Computed values

Nb2Se9 in P-1; r2SCAN+rVV10; volume of the conventional unit cell 571.1 Å³; number of atoms in the cell 22
Zn2Si in Fm-3m; DFT (PBEsol); volume of the conventional unit cell (12 atoms) 196.7 Å³; volume per atom 16.39 Å³